At the MACE-MPA-0 (machine-learned potential) level, UPS (P4/nmm) shows a cell volume V of 111.2 Å³, a number of atoms in the cell of 6 and a volume per atom of 18.54 Å³.
At the GGA-PBE level, Au3CdNiSe4 (#215) shows a cell volume V of 226.7 Å³, a number of atoms in the cell of 9 and a volume per atom of 25.18 Å³.
According to GGA-PBEsol, Ru7Ga3 (#12) has a cell volume V (20 atoms) of 271.4 Å³.
According to PET-OMat-S (machine-learned potential), Y2Ga2AlN5 (R-3m) has a cell volume V (hexagonal axes, 30 atoms) of 344.0 Å³.
At the PET-OMAD-S (machine-learned potential) level, WTaCSi (#160) shows a cell volume V (hexagonal axes) of 158.5 Å³ and a number of atoms in the cell of 12.
According to r2SCAN+rVV10, rocksalt MgSe (#225) has a cell volume V of 162.3 Å³ and a number of atoms in the cell of 8.
At the MACE-MPA-0 (machine-learned potential) level, HfZr2O (#15) shows a cell volume V (16 atoms) of 287.8 Å³ and a volume per atom of 17.98 Å³.
According to rSCAN, SnS2 (#227) has a cell volume V of 1131 Å³, a number of atoms in the cell of 48 and a volume per atom of 23.57 Å³.
At the SevenNet-0 (machine-learned potential) level, MgZnBiI (P3m1) (remark: doubtful: it relaxed to a cell whose proportions differ from the given one's by over 8%) shows a cell volume V of 144.1 Å³ and a number of formula units Z of 1.
At the HSE06 hybrid DFT level, Cs2LiLuI6 (I4/mmm) shows a cell volume V (20 atoms) of 856.9 Å³.
According to r2SCAN meta-GGA, Rb2NbO3 (C2/m) has a cell volume V (24 atoms) of 538.6 Å³.
At the optB86b-vdW level, PdPtHfS6 (#156) shows a cell volume V (9 atoms) of 176.2 Å³ and a volume per atom of 19.58 Å³.
According to GGA-PBEsol, YPt2AlP (#129) has a cell volume V of 175.2 Å³ and a number of atoms in the cell of 10.
At the HSE06+D3(BJ) level, C4H6O4 (#14) shows a cell volume V (28 atoms) of 271.4 Å³.
At the r2SCAN meta-GGA level, NiGa2 (#225) shows a cell volume V (Z = 4) of 178.1 Å³ and a volume per atom of 14.84 Å³.
According to r2SCAN+rVV10, Tl2Pd3S4 (#69) has a cell volume V of 784.4 Å³, a number of formula units Z of 4 and a volume per atom of 21.79 Å³.
At the PET-OMat-S (machine-learned potential) level, PbGe4SiN8 (R3m) shows a cell volume V (hexagonal axes, 42 atoms) of 455.5 Å³ and a volume per atom of 10.85 Å³.
At the SCAN level, VCo3 (Pm-3m) shows a cell volume V (4 atoms) of 41.59 Å³.
According to GGA-PBEsol, TiSiO4 (#173) has a cell volume V of 247.2 Å³ and a number of formula units Z of 2.
At the r2SCAN meta-GGA level, SrAs2O6 (#162) shows a cell volume V (Z = 1) of 112.2 Å³ and a volume per atom of 12.47 Å³.
According to PET-OMat-S (machine-learned potential), β-HgS has a cell volume V (Z = 4) of 215.8 Å³.
According to HISS, Mg3RuPd2InPb2 (#38) has a cell volume V of 344.9 Å³, a number of atoms in the cell of 18 and a volume per atom of 19.16 Å³.
According to rev-vdW-DF2, BN (#225) has a cell volume V (Z = 4) of 43.12 Å³ and a volume per atom of 5.390 Å³.
According to r2SCAN+rVV10, SnMn2S6 (#164) has a cell volume V of 179.5 Å³, a number of atoms in the cell of 9 and a volume per atom of 19.94 Å³.
At the SevenNet-0 (machine-learned potential) level, Y2Ir2Ga (#71) shows a cell volume V of 205.0 Å³, a number of formula units Z of 2 and a volume per atom of 20.50 Å³.
At the SevenNet-0 (machine-learned potential) level, Ti2Ta2NbIr5 (P4/mmm) shows a cell volume V (10 atoms) of 158.0 Å³ and a volume per atom of 15.80 Å³.
According to DFT-LDA, C15 ZrMn2 (#227) (remark: doubtful) has a cell volume V of 321.5 Å³ and a number of atoms in the cell of 24.
According to r2SCAN+U, CoVO3F (Pc) has a cell volume V (12 atoms) of 127.9 Å³.
According to GGA-PBEsol, Ge2SnN4 (#6) has a cell volume V of 190.7 Å³ and a number of atoms in the cell of 14.
According to GGA-PBEsol, Y16Hf15AsO56 (#166) has a cell volume V (hexagonal axes, Z = 3) of 3363 Å³.
At the RPBE level, PbSi2 (#156) shows a cell volume V of 168.4 Å³ and a number of atoms in the cell of 6.
At the r2SCAN meta-GGA level, 2H-BaCoO3 (P63/mmc) shows a cell volume V of 130.4 Å³ and a number of formula units Z of 2.